{"compound": "brunogeierite (GeFe2O4)", "method": "DFT-PBE", "remark": "other calculations of this phase find no net moment", "net moment [μB/formula unit]": 8.00}
{"compound": "SnRhCuS4", "space_group": "P4122", "method": "r2SCAN+rVV10", "total magnetic moment [μB per formula unit]": 0.00}
{"compound": "NdN", "space_group": "Fm-3m", "method": "DFT-r2SCAN", "remark": "4f moments left out", "net moment [μB per formula unit]": 0.00}
{"compound": "Cs4NaPbN3S3", "space_group": "P1", "method": "DFT-r2SCAN", "magnetic moment [μB per formula unit]": 0.00}
{"compound": "Bi3Ce2Li6As", "space_group": "Cm", "method": "DFT-PBEsol", "remark": "another spin order may be lower", "total magnetic moment [μB per formula unit]": 1.94}
{"compound": "LiEuPSe4", "space_group": "Ama2", "method": "LAK", "total spin moment per formula unit [μB]": 7.0}
{"compound": "Ni4ZrCa", "space_group": "F-43m", "method": "DFT-r2SCAN", "total spin moment [μB per formula unit]": 0.00}
{"compound": "Pb2(BO3)I", "space_group": "P321", "method": "DFT-r2SCAN", "total spin moment [μB/formula unit]": 0.00}
{"compound": "FePb2", "space_group": "I4/mcm", "method": "DFT (LDA)", "magnetic moment [μB/formula unit]": 1.89}
{"compound": "RuNb2Ta3", "space_group": "Imma", "method": "DFT-r2SCAN", "net magnetic moment per formula unit [μB]": 0.00}
{"compound": "Cd3Ba4Na", "space_group": "Pmmm", "method": "DFT-r2SCAN", "magnetic moment [μB/formula unit]": 0.00}
{"compound": "Sn2CoCu4S7", "space_group": "C2", "method": "DFT-r2SCAN", "remark": "not the ground state", "magnetic moment per formula unit [μB]": 3.00}